Computed values

r²SCAN gives the Hf-Mo-Sn compound HfMoSn4 [F222, orthorhombic] a magnetic moment per formula unit of 0.00 μB.
PBEsol predicts that ScMnFeCo3 [R3m] (remark: another spin order may be lower) has a magnetic moment per formula unit of 9.51 μB.
r²SCAN+U predicts that copper manganese oxide (Cu6Mn9O20) [Cm, monoclinic] has a total magnetic moment per formula unit of 29.00 μB.
HSE06 gives zircon-type dysprosium chromate (remark: 4f moments left out) a magnetic moment per formula unit of 1.00 μB.